Within PBEsol, Ba3Au (space group P-3m1, trigonal) is found to have a logarithmically averaged phonon energy ħω_log of 4.9 meV and a λ⟨ω²⟩ of 15 meV².
Within PBEsol, LuZrTcBe (space group P4mm, tetragonal) is found to have a logarithmically averaged phonon energy ħω_log of 18.5 meV, a London penetration depth λL in the clean limit of 49 nm, a coherence length ξ of the defect-free superconductor of 332 nm, a spread of SC gap Δ(k) over the FS of 40 % and a λ⟨ω²⟩ of 320 meV².
Within PBEsol, β-molybdenum diboride is found to have a logarithmically averaged phonon energy ħω_log of 37.1 meV, a London penetration depth λL in the clean limit of 37 nm, a coherence length ξ of the defect-free superconductor of 1858 nm, a λ⟨ω²⟩ of 872 meV² and a superconducting thermodynamic critical field Bc at T = 0 K of 4 mT.
Within PBEsol, Mg2HfTl (space group P4/mmm, tetragonal) is found to have a logarithmically averaged phonon energy ħω_log of 11.3 meV and a λ⟨ω²⟩ of 60 meV².